DFT results

When PtCoNi2 in R3m is calculated with PET-OMat-S (machine-learned potential), the unit cell volume (hexagonal axes, 12 atoms) is 148.0 Å³ and the volume per atom is 12.33 Å³.
When zinc-blende mercuric selenide is calculated with r2SCAN meta-GGA, the unit cell volume (Z = 4) is 237.5 Å³.
We ran r2SCAN meta-GGA on orthorhombic In3VO7 in Cmcm, #63 and found that its unit cell volume is 526.7 Å³ and its number of formula units Z is 4.
We ran r2SCAN meta-GGA on tetragonal Cs2NaSbClF5 in I4mm, #107 and found that its unit cell volume (20 atoms) is 417.2 Å³ and its volume per atom is 20.86 Å³.
When monoclinic Ag4AlGaB2S8 in C2, #5 is calculated with MACE-MPA-0 (machine-learned potential), the unit cell volume is 612.2 Å³, the number of atoms in the cell is 32 and the volume per atom is 19.13 Å³.
When rhombohedral MgPbSSe in R3m, #160 is calculated with PET-OMAD-S (machine-learned potential), the unit cell volume (hexagonal axes) is 274.1 Å³, the number of atoms in the cell is 12 and the volume per atom is 22.84 Å³.
When GaAl2P2As in Imm2 is calculated with r2SCAN meta-GGA, the unit cell volume is 254.3 Å³ and the number of formula units Z is 2.
When rhombohedral Ga7P2As5 in R3m, #160 is calculated with DFT (PBE), the unit cell volume (hexagonal axes, 42 atoms) is 962.1 Å³.
We ran r2SCAN meta-GGA on rhombohedral BaSrCa2Au4 in R-3m, #166 and found that its unit cell volume (hexagonal axes, 24 atoms) is 679.9 Å³.
When orthorhombic BaMgHgF6 in Imma, #74 is calculated with r2SCAN meta-GGA, the unit cell volume (Z = 4) is 526.0 Å³.
When Sc4N3 in R-3m is calculated with r2SCAN meta-GGA, the unit cell volume (hexagonal axes, 21 atoms) is 280.6 Å³.
When tetragonal Ba4GeSb4 in P42/nmc, #137 is calculated with r2SCAN+rVV10, the unit cell volume (Z = 2) is 709.9 Å³.